hexagonal aluminum nitride (0001)A/hexagonal tungsten disulfide (0001) stack
functional: r2SCAN+rVV10 with HSE06 band edges
E_v(AlN) - E_v(WS2): -0.606 eV
E_c(AlN) - E_c(WS2): 3.53 eV